K3TiF6 [P-1] was studied in r²SCAN+U, where its cell volume (10 atoms) equals 169.0 Å³. Within r²SCAN+rVV10, trigonal Tl$_{2}$GeAs$_{2}$Te$_{6}$ [P-3] is found to have a cell volume of 355.5 Å³, a number of atoms in the cell of 11 and a volume per atom of 32.32 Å³.